DFT results

1. Cu₂SiS₃ [Cmc2₁, no. 36]: r²SCAN hole effective mass along the a axis 0.63 mₑ, effective mass of holes in the b direction 0.89 mₑ, hole eff. mass (c direction) 1.2 mₑ
2. C₁₂H₁₂AgN₃O₅ [P1̄, no. 2]: r²SCAN+rVV10 ⟨V_Bader⟩(Ag) 19.3 Å3, ⟨V_Bader⟩(C) 8.9 Å3, ⟨V_Bader⟩(O) 14.2 Å3, ⟨V_Bader⟩(N) 10.6 Å3, ⟨V_Bader⟩(H) 6.0 Å3
3. strontium rhodium phosphide SrRh₄P₃ [P4/mmm, no. 123]: PET-MAD-S 1.6 (machine-learned potential) (remark: without LO-TO splitting) highest optical phonon frequency at Γ 396 cm^-1
4. intermetallic Hf₆AuSn [Pm3̄, no. 200]: r²SCAN reflectivity for light of wavelength 450 nm 58 %, reflectivity for light of wavelength 550 nm 65 %, reflectivity for light of wavelength 633 nm 69 %, reflectivity for light of wavelength 650 nm 70 %
5. gallium scandium indium nitride GaSc₂In₃N₆ [P3m1, no. 156]: GGA-PBEsol lowest optical phonon frequency at Γ (imaginary shown as negative) 64.59 cm^-1, direction-averaged optical dielectric constant 9.572, lattice thermal conductivity at 300 K, averaged over x, y and z 4.649 W/(m·K), in-plane (⊥ c) lattice thermal conductivity at 300 K 5.165 W/(m·K), lattice thermal conductivity (κ_xx + κ_yy + κ_zz)/3 at 300 K with one isotope per element 4.655 W/(m·K), orientationally averaged refractive index in the long-wavelength limit 3.094
6. potassium indium plutonium chloride KInPuCl₅ [P1̄, no. 2]: r²SCAN+U magnitude of C_Q(In) 55.8 MHz, highest In NQR frequency 8.59 MHz
7. Zn₂Ge₅N₈ [P4̄2m, no. 111]: r²SCAN E_form -0.15 eV atom⁻¹
8. NiGaP [F-43m]: SOGGA11 B_0 109 GPa
9. BaB₂Se₆ [Cmce, no. 64], vacancy on the Se sublattice, site 16g at 0.21 0.19 0.59: HSE06 transition level ε(2+/1+) measured from the VBM 0.10 eV, transition level ε(2+/1+) measured down from the CBM 2.61 eV, transition level ε(1+/0) measured from the VBM 0.29 eV, transition level ε(1+/0) measured down from the CBM 2.42 eV
10. hafnium vanadium phosphide Hf₃V₄P₄ [Immm, no. 71]: r²SCAN DOS at the Fermi level 0.59 per eV per atom
11. intermetallic Pt₂In₂Ga [Immm, no. 71]: r²SCAN (remark: metallic, and in good metals electrons carry most of the heat) B/G 3.05, speed of longitudinal sound waves 3.91 km s⁻¹, shear wave velocity 1.87 km s⁻¹, Debye velocity 2.10 km s⁻¹, Debye temperature T_D 236 K, minimum lattice thermal conductivity 0.60 W/(m·K)
12. yttrium aluminum iridium oxide YAlIrO₆ [P3̄1c, no. 163]: r²SCAN Bader partial charge averaged over Y sites 2.35 e, Bader partial charge averaged over Al sites 2.59 e, Bader partial charge averaged over Ir sites 2.30 e, Bader partial charge averaged over O sites -1.20 e
13. intermetallic ZrNb₃ [Immm, no. 71]: r²SCAN optical dielectric constant (real part, 633 nm) -6.7, ε_2 at 633 nm 14
14. monoclinic ScTaO₄ (110)/cubic Y₂O₃ (110) junction: r²SCAN+rVV10 work of interfacial separation 2.70 J/m^2, shortest interatomic distance across the interface 1.97 Å, interfacial dipole shift 2.12 eV
15. lithium zinc gallium oxide LiZn₂GaO₄ [I4̄2m, no. 121], on the lattice of LiZn2AlO4: GW (G0W0 from HSE06) computed bandgap 4.53 eV
16. intermetallic Mg₂Zn₅Ga₃ [Ibam, no. 72]: r²SCAN ε_2 at 0.5 eV excluding the intraband (Drude) term 54, ε_2 at 0.75 eV excluding the intraband (Drude) term 30, ε_2 at 1 eV excluding the intraband (Drude) term 23, ε_2 at 1.25 eV excluding the intraband (Drude) term 18, ε_2 at 1.5 eV excluding the intraband (Drude) term 30, ε_2 at 2 eV excluding the intraband (Drude) term 33